γ-cadmium hydroxide, hole transport by HSE06+SOC → peak relaxation-time-normalized power factor at 300 K 39 ×10¹⁰ W/(m K² s), peak relaxation-time-normalized power factor at 600 K 57 ×10¹⁰ W/(m K² s), peak relaxation-time-normalized power factor at 900 K 62 ×10¹⁰ W/(m K² s)
Al3AgAs2Te2 (P-4m2, tetragonal), hole transport by HSE06+SOC → peak relaxation-time-normalized power factor at 300 K 36 ×10¹⁰ W/(m K² s), peak relaxation-time-normalized power factor at 600 K 56 ×10¹⁰ W/(m K² s), peak relaxation-time-normalized power factor at 900 K 68 ×10¹⁰ W/(m K² s)
TiRhAs (F-43m), electrons by r2SCAN+SOC (remark: The undoped crystal's own electrons and holes change the coefficient by 10 μV/K or more up to 10¹⁸ per cm³ at 900 K, and the second set's often at heavier doping and lower temperature too. Those values hang on the gap, and on giving electrons and holes the same relaxation time. r2SCAN usually makes a gap too narrow. HSE06 gives these bands a gap of 1.59 eV) → (PF/τ)_max (300 K, abs(S) ≥ 100 μV/K) 11 ×10¹⁰ W/(m K² s)
BeZnTe2 (P-4m2, tetragonal), electron carriers by HSE06+SOC → peak relaxation-time-normalized power factor at 300 K 14 ×10¹⁰ W/(m K² s), peak relaxation-time-normalized power factor at 600 K 48 ×10¹⁰ W/(m K² s), peak relaxation-time-normalized power factor at 900 K 94 ×10¹⁰ W/(m K² s)
Bi3AsTe3 (P21/m, monoclinic), electron carriers by HSE06+SOC → (PF/τ)_max (300 K, abs(S) ≥ 100 μV/K) 12 ×10¹⁰ W/(m K² s)
La3AuO6 (P2/m), electrons by HSE06+SOC → peak relaxation-time-normalized power factor at 300 K 6.5 ×10¹⁰ W/(m K² s), peak relaxation-time-normalized power factor at 600 K 16 ×10¹⁰ W/(m K² s), peak relaxation-time-normalized power factor at 900 K 25 ×10¹⁰ W/(m K² s)
ytterbium(II) iodide (YbI2) (P-3m1, trigonal), electron carriers by r2SCAN+SOC (remark: The undoped crystal's own electrons and holes change the coefficient by 10 μV/K or more up to 10¹⁸ per cm³ at 300 K, up to 10²⁰ at 600 K and up to 10²⁰ at 900 K, and the second set's often at heavier doping and lower temperature too. Those values hang on the gap, and on giving electrons and holes the same relaxation time. r2SCAN usually makes a gap too narrow. HSE06 gives these bands a gap of 2.43 eV) → peak relaxation-time-normalized power factor at 300 K 18 ×10¹⁰ W/(m K² s), peak relaxation-time-normalized power factor at 600 K 49 ×10¹⁰ W/(m K² s), peak relaxation-time-normalized power factor at 900 K 80 ×10¹⁰ W/(m K² s)
lithium nitridotungstate (Li6WN4) (P42/nmc, tetragonal), hole transport by r2SCAN+SOC → peak relaxation-time-normalized power factor at 300 K 13 ×10¹⁰ W/(m K² s), peak relaxation-time-normalized power factor at 600 K 31 ×10¹⁰ W/(m K² s), peak relaxation-time-normalized power factor at 900 K 43 ×10¹⁰ W/(m K² s)
CdZnTe2 (P3m1), electrons by r2SCAN+SOC → peak relaxation-time-normalized power factor at 300 K 1.3 ×10¹⁰ W/(m K² s), peak relaxation-time-normalized power factor at 600 K 3.5 ×10¹⁰ W/(m K² s), peak relaxation-time-normalized power factor at 900 K 7.8 ×10¹⁰ W/(m K² s)
cesium diuranate (Cs2U2O7) (C2/m, monoclinic), hole transport by r2SCAN+SOC (remark: The undoped crystal's own electrons and holes change the coefficient by 10 μV/K or more up to 10¹⁸ per cm³ at 900 K, and the second set's often at heavier doping and lower temperature too. Those values hang on the gap, and on giving electrons and holes the same relaxation time. r2SCAN usually makes a gap too narrow. HSE06 gives these bands a gap of 2.96 eV) → peak relaxation-time-normalized power factor at 300 K 6.8 ×10¹⁰ W/(m K² s), peak relaxation-time-normalized power factor at 600 K 13 ×10¹⁰ W/(m K² s), peak relaxation-time-normalized power factor at 900 K 17 ×10¹⁰ W/(m K² s)
Be2MgS3 (Cc, monoclinic), electron carriers by r2SCAN+SOC → peak relaxation-time-normalized power factor at 300 K 5.9 ×10¹⁰ W/(m K² s), peak relaxation-time-normalized power factor at 600 K 20 ×10¹⁰ W/(m K² s), peak relaxation-time-normalized power factor at 900 K 37 ×10¹⁰ W/(m K² s)
half-Heusler SnPdZr, hole transport by r2SCAN+SOC (remark: The undoped crystal's own electrons and holes change the coefficient by 10 μV/K or more up to 10¹⁹ per cm³ at 600 K and up to 10²⁰ at 900 K, and the second set's often at heavier doping and lower temperature too. Those values, of which some even have their sign reversed, hang on the gap, and on giving electrons and holes the same relaxation time. HSE06 gives these bands a gap of 0.63 eV) → (PF/τ)_max (300 K, abs(S) ≥ 100 μV/K) 12 ×10¹⁰ W/(m K² s)
LiCsN2H4S2O6 (P-1, triclinic), hole transport by HSE06+SOC (remark: The holes are so heavy that they may hop rather than move in bands, which the calculation assumes) → peak relaxation-time-normalized power factor at 300 K 5.0 ×10¹⁰ W/(m K² s), peak relaxation-time-normalized power factor at 600 K 5.9 ×10¹⁰ W/(m K² s), peak relaxation-time-normalized power factor at 900 K 5.8 ×10¹⁰ W/(m K² s)
MgCu2SiSe4 (I-42m, tetragonal), electron carriers by r2SCAN+SOC → peak relaxation-time-normalized power factor at 300 K 2.5 ×10¹⁰ W/(m K² s), peak relaxation-time-normalized power factor at 600 K 9.6 ×10¹⁰ W/(m K² s), peak relaxation-time-normalized power factor at 900 K 22 ×10¹⁰ W/(m K² s)
AgIn5Te8 (P-42m), holes by HSE06+SOC → (PF/τ)_max (300 K, abs(S) ≥ 100 μV/K) 14 ×10¹⁰ W/(m K² s)
ZrCuAgTe3 (C2/m, monoclinic), hole transport by r2SCAN+SOC (remark: The undoped crystal's own electrons and holes change the coefficient by 10 μV/K or more up to 10¹⁸ per cm³ at 300 K, up to 10¹⁹ at 600 K and up to 10²⁰ at 900 K, and the second set's often at heavier doping and lower temperature too. Those values hang on the gap, and on giving electrons and holes the same relaxation time. r2SCAN usually makes a gap too narrow. HSE06 gives these bands a gap of 0.54 eV) → (PF/τ)_max (300 K, abs(S) ≥ 100 μV/K) 3.6 ×10¹⁰ W/(m K² s), (PF/τ)_max (600 K, abs(S) ≥ 100 μV/K) 13 ×10¹⁰ W/(m K² s)